1. tetragonal Al2SbAs [P-4m2, tetragonal], Sb-site O: DFT-HSE06 0–0 transition energy for electron capture starting from charge state 0 1.03 eV
2. GaAl3N4 [Pmn21], N vacancy, site 4b at 0.24 0.66 0.38: r2SCAN with HSE06 band edges ZPL (h⁺ capture at q = 0) 3.90 eV, relaxation energy E_rel (hole capture, initial charge 0) 0.76 eV, mean energy of the phonons coupled to hole capture by a centre of charge 0 64 meV, lower bound on the Huang–Rhys factor S for hole capture in charge state 0 12.0, classical barrier ΔEb for non-radiative hole capture in the 0 charge state 3.21 eV, peak photon energy emitted if hole capture by the 0 charge state is radiative 3.13 eV
3. bixbyite In2O3 [Ia-3], interstitial F: r2SCAN with HSE06 band edges (remark: further charges may be stable) 0–0 transition energy for electron capture starting from charge state 0 1.48 eV, dFC (electron capture, initial charge state 0) 1.12 eV, avg. phonon energy (e⁻ capture at q = 0) 40 meV, lower bound on the electron–phonon coupling strength (Huang–Rhys S) for electron capture at defect charge 0 28.3, configuration-coordinate crossing-point barrier for electron capture by the 0 charge state 0.03 eV
4. orthorhombic Zn2AlO2N [Cmc21, orthorhombic], Zn-site Li: r2SCAN with HSE06 band edges (remark: further charges may be stable) 0–0 transition energy for electron capture starting from charge state 0 1.66 eV, dFC (electron capture, initial charge state 0) 0.80 eV, avg. phonon energy (e⁻ capture at q = 0) 67 meV, lower bound on the electron–phonon coupling strength (Huang–Rhys S) for electron capture at defect charge 0 11.9, configuration-coordinate crossing-point barrier for electron capture by the 0 charge state 0.23 eV, photoluminescence peak energy for radiative recombination of a conduction-band electron with the defect in charge state 0 0.86 eV
5. MgZnSe2 [R3m], Se on Zn's site: r2SCAN+rVV10 with HSE06 band edges ZPL (h⁺ capture at q = -1) 1.90 eV, relaxation energy E_rel (hole capture, initial charge -1) 0.81 eV, mean energy of the phonons coupled to hole capture by a centre of charge -1 14 meV, lower bound on the Huang–Rhys factor S for hole capture in charge state -1 57.2, classical barrier ΔEb for non-radiative hole capture in the -1 charge state 0.36 eV, peak photon energy emitted if hole capture by the -1 charge state is radiative 1.09 eV
6. beta-CaB4O7, B vacancy, 4b site (0.25, 0.82, 0.02): r2SCAN with HSE06 band edges (remark: further charges may be stable) 0–0 transition energy for electron capture starting from charge state -2 4.84 eV, dFC (electron capture, initial charge state -2) 1.45 eV, avg. phonon energy (e⁻ capture at q = -2) 98 meV, lower bound on the electron–phonon coupling strength (Huang–Rhys S) for electron capture at defect charge -2 14.8, configuration-coordinate crossing-point barrier for electron capture by the -2 charge state 1.97 eV, photoluminescence peak energy for radiative recombination of a conduction-band electron with the defect in charge state -2 3.39 eV
7. monoclinic Ba2WO3F4 [Cc, monoclinic], Ba-site Pm, crystallographic site 4a located at 0, 0.12, 0: r2SCAN with HSE06 band edges (remark: further charges may be stable) ZPL (h⁺ capture at q = 0) 4.27 eV, relaxation energy E_rel (hole capture, initial charge 0) 1.05 eV, mean energy of the phonons coupled to hole capture by a centre of charge 0 80 meV, lower bound on the Huang–Rhys factor S for hole capture in charge state 0 13.1, classical barrier ΔEb for non-radiative hole capture in the 0 charge state 2.45 eV, peak photon energy emitted if hole capture by the 0 charge state is radiative 3.21 eV
8. rhombohedral ZnSnF6 [R-3, rhombohedral], Zn antisite on the Sn site: r2SCAN with HSE06 band edges (remark: further charges may be stable) 0–0 transition energy for electron capture starting from charge state -1 1.92 eV, dFC (electron capture, initial charge state -1) 1.33 eV, avg. phonon energy (e⁻ capture at q = -1) 66 meV, lower bound on the electron–phonon coupling strength (Huang–Rhys S) for electron capture at defect charge -1 19.9, configuration-coordinate crossing-point barrier for electron capture by the -1 charge state 0.07 eV
9. hexagonal BaAl(BO3)F2 [P-62c, hexagonal], B vacancy: r2SCAN with HSE06 band edges 0–0 transition energy for electron capture starting from charge state -1 4.18 eV, dFC (electron capture, initial charge state -1) 4.26 eV, avg. phonon energy (e⁻ capture at q = -1) 82 meV, configuration-coordinate crossing-point barrier for electron capture by the -1 charge state 0.00 eV
10. rhombohedral Li8TaNb7O24 [R3, rhombohedral], Nb antisite on the Ta site: r2SCAN with HSE06 band edges (remark: further charges may be stable) 0–0 transition energy for electron capture starting from charge state +4 4.04 eV, dFC (electron capture, initial charge state +4) 3.11 eV, avg. phonon energy (e⁻ capture at q = +4) 25 meV, lower bound on the electron–phonon coupling strength (Huang–Rhys S) for electron capture at defect charge +4 124.7, configuration-coordinate crossing-point barrier for electron capture by the +4 charge state 0.07 eV
11. CaAl2SiO6 [Cc], Ce on Ca's site: r2SCAN with HSE06 band edges (remark: further charges may be stable) 0–0 transition energy for electron capture starting from charge state +2 4.45 eV, dFC (electron capture, initial charge state +2) 0.82 eV, avg. phonon energy (e⁻ capture at q = +2) 95 meV, lower bound on the electron–phonon coupling strength (Huang–Rhys S) for electron capture at defect charge +2 8.6, configuration-coordinate crossing-point barrier for electron capture by the +2 charge state 4.02 eV, photoluminescence peak energy for radiative recombination of a conduction-band electron with the defect in charge state +2 3.63 eV
12. orthorhombic Ca2HfO4 [Pbam, orthorhombic], O-site N, at (x, y, z) = (0.23, 0.04, 0), Wyckoff 4g: r2SCAN with HSE06 band edges 0–0 transition energy for electron capture starting from charge state 0 3.46 eV, dFC (electron capture, initial charge state 0) 1.33 eV, avg. phonon energy (e⁻ capture at q = 0) 50 meV, lower bound on the electron–phonon coupling strength (Huang–Rhys S) for electron capture at defect charge 0 26.6, photoluminescence peak energy for radiative recombination of a conduction-band electron with the defect in charge state 0 2.13 eV